When Ge2ZrSnO6 (Fm-3m) is calculated with DFT (LDA), the unit cell volume (Z = 4) is 511.7 Å³ and the volume per atom is 12.79 Å³. We ran DFT-HSE06 on tetragonal AcThZn2SiAsO2 (P4mm) and found that its unit cell volume (Z = 1) is 148.7 Å³.